DFT results

Sc2HfInC in P4/mmm, +1.5% uniaxial strain along [110]
functional: HSE06 hybrid DFT
lowest optical phonon at the zone centre (negative if imaginary): 119.0 cm⁻¹